Computed values

O on N's site in Ba3Ir(CN)3 in P63/m (in the growth that favours it most) was studied in r2SCAN with HSE06 band edges (remark: further charges may be stable), where its formation energy in the +1 charge state with the Fermi level at the valence band maximum equals 1.29 eV and its formation energy in the -1 charge state with the Fermi level at the valence band maximum equals 3.00 eV.
CrSn₂F₆ in P1̄, #2 was studied in r2SCAN+U+rVV10 (remark: without LO-TO splitting), where its highest phonon wavenumber at q = 0 (without LO–TO splitting) equals 477 1/cm.
Within r2SCAN+rVV10, C₁₀H₁₀N₅O₆V in P1̄, #2 is found to have a theoretical electronic band gap of 2.8 eV.
Within DFT-LDA, an ultrathin sheet of PbFI (+2% uniaxial strain in its plane, at right angles to a shortest lattice vector) is found to have a strain energy of 1.687 meV per atom and a uniaxial membrane stress (negative in compression) of 0.947 N/m.
Selenium-site fluorine in Ba₂B₄Se₁₃ in P2₁/c, #14 (site 4e at 0.46 0.23 0.94, in the growth that favours it most) was studied in r2SCAN with HSE06 band edges, where its formation energy in the +1 charge state with the Fermi level at the valence band maximum equals 0.63 eV, its formation energy in the 0 charge state with the Fermi level at the valence band maximum equals 1.09 eV and its formation energy in the -1 charge state with the Fermi level at the valence band maximum equals 1.99 eV.
Molybdenum-site bismuth (site 2 of 2) in TiMo₂S₆ in Cm, #8 (1 in 6) was studied in rVV10, where its N(E) within ~0.4 eV of E_F equals 0.417 states/eV per atom.
Within r2SCAN meta-GGA, the 193Ir Mössbauer effect in Ca₂IrGe₂ in C2/m, #12 is found to have a δ(Ir) relative to metallic Ir of -0.10 mm/s.
Rb₃Cd₂PdF₉ in P3̄m1, #164 was studied in r2SCAN meta-GGA, where its m_e* in the ab plane equals 2.6 m₀.
Sr₂MgPd₄Si₃ in P4̄m2, #115 was studied in r2SCAN meta-GGA, where its reflectivity (450 nm) equals 45 %, its reflectivity (550 nm) equals 62 %, its reflectivity (633 nm) equals 64 % and its reflectivity (650 nm) equals 64 %.
Within r2SCAN+U, CoPtIrO₆ in P3̄1c, #163 is found to have a DOS spin polarization at E_F of 81 %.
Within r2SCAN+rVV10, glassy Sn₀.₇₁In₀.₂₉O₁.₈₆ (remark: a learned potential made the glass) is found to have a harmonic specific heat at 100 K of 0.156 J/(g K), a harmonic specific heat at 150 K of 0.232 J/(g K), a harmonic specific heat at 200 K of 0.292 J/(g K), a harmonic specific heat at 250 K of 0.336 J/(g K), a harmonic specific heat at room temperature of 0.369 J/(g K) and a harmonic specific heat at 400 K of 0.410 J/(g K).
KNi2Se2 in I4/mmm was studied in PBEsol+DMFT, where its highest long-lived on-site d-electron moment in the paramagnetic (PM) phase equals 0.255 μ_B, its maximum instantaneous local moment of a d shell equals 1.053 μ_B and its ratio of the quasiparticle effective mass to the band mass equals 1.735.
Ho₂InGe₂ (1 1 0) in P4/mbm, #127 was studied in r2SCAN meta-GGA, where its workfunction equals 3.6 eV.
Within r2SCAN+rVV10, WSSe monolayer (Se side down) in contact with Sn(100) is found to have an unrelaxed separation energy per unit area of 0.391 J m⁻², an interfacial spacing of 3.46 Å, a work function Φ of the contact of 4.21 eV and an E_vac(with sheet) − E_vac(without sheet) of 0.824 eV.
Bismuth-site nickel in Bi₂O₂(SO₄) in C2/c, #15 (in the growth that favours it most) was studied in r2SCAN with HSE06 band edges (remark: further charges may be stable), where its defect formation energy with E_F halfway between the VBM and CBM equals 1.17 eV.
Within r2SCAN meta-GGA, ScMgAgIn in F-43m is found to have a λ at the reflectance dip of 510 nm and a reflectance at the dip of 35 %.
TiMn2C in P4/nmm was studied in r2SCAN meta-GGA (remark: metallic, and in good metals electrons carry most of the heat), where its Pugh's ratio B/G equals 1.12, its longitudinal wave speed c_L equals 6.95 km/s, its transverse sound velocity equals 4.44 km/s, its average elastic wave velocity v_m equals 4.87 km/s, its characteristic Debye temperature Θ equals 632 K and its minimum lattice contribution to the thermal conductivity equals 1.7 W/m-K.
glassy Ge₀.₂₄Sb₀.₂₈Te₀.₂₃Se₀.₂₅ was studied in r2SCAN+rVV10 (remark: a learned potential made the glass), where its high-frequency dielectric constant ε_∞ equals 17.8 and its static dielectric constant κ equals 36.7.
Within r2SCAN + spin-orbit coupling, electrons as charge carriers in CaAl₂As₂O₇ in R32, #155 is found to have a S (300 K, doping 1e+18 cm⁻³) of -647 μV/K, a S (300 K, doping 1e+19 cm⁻³) of -449 μV/K, a S (300 K, doping 1e+20 cm⁻³) of -251 μV/K and a S (300 K, doping 1e+21 cm⁻³) of -68 μV/K.
Within WC, CrCo₃ in P6₃/mmc, #194 is found to have a N(E) within ~0.2 eV of E_F of 1.166 states/eV per atom.
Within r2SCAN meta-GGA, wurtz-stannite Cu₂HgSiS₄ (at 300 K) is found to have a phonon thermal conductivity (κ_ph) of 1.6 W/m-K, a lattice thermal conductivity κ_pure of isotopically pure material of 1.6 W/m-K, a lattice thermal conductivity κ_L for 100 nm grains of 0.85 W/m-K, a lattice thermal diffusivity of 0.81 mm²/s, a constant-volume volumetric heat capacity ρc_v of 1.92 MJ/(m³ K) and an anharmonic linewidth/frequency (heat-capacity-weighted, %) of 4.1.
Within r2SCAN+rVV10, HfZr₃STe₇ in P3m1, #156 is found to have a lowest ω_opt(Γ) (< 0 if imaginary) of 15.04 1/cm.
Within r2SCAN meta-GGA, Zr2MnOs3 in R-3m is found to have an average interband ε₂ between 800 and 2500 nm of 57.
Within r2SCAN meta-GGA, Sr₂PtSn in P2₁/m, #11 is found to have an average interband ε₂ between 800 and 2500 nm of 19.